{"compound": "tetragonal Sc3Zr2Ag", "space_group": "P4/mmm", "method": "r2SCAN", "absorption of a small sphere in water (400 to 700 nm) [μm²/μm³]": 19, "absorption of a small sphere in water (700 to 1350 nm) [μm²/μm³]": 5.6}
{"compound": "tetragonal Ni2RhZnN", "space_group": "P4/mmm", "method": "r2SCAN", "quadrupole coupling size (N) [MHz]": 0.431, "highest NQR line (N) [MHz]": 0.324}
{"compound": "Cs2SnAs2Se9", "space_group": "P21", "method": "r2SCAN+rVV10", "electrons per atom (filled shells, Cs 5p)": 6.0, "band centre from the valence band top (filled shells, Cs 5p) [eV]": -8.16, "electrons per atom (filled shells, Sn 5s)": 1.3, "band centre from the valence band top (filled shells, Sn 5s) [eV]": -7.70, "electrons per atom (filled shells, Sn 5p)": 2.1, "electrons per atom (filled shells, As 4s)": 1.8}
{"compound": "tetragonal AuGaAl", "space_group": "P4/nmm", "method": "r2SCAN", "shear modulus [GPa]": 28.6, "Young's modulus [GPa]": 78.3, "Poisson ratio": 0.37, "density [g/cm³]": 8.84, "hydrostatic bulk modulus [GPa]": 101, "universal anisotropy index": 0.47}